First-principles data

r2SCAN+rVV10 with the gap of HSE06, with independent particles gives Hg3ZnAu8O16 (P-4) an extinction coefficient k of the film at 633 nm of 0.00 and a 633 nm refractive index (RI) of the film of 2.79.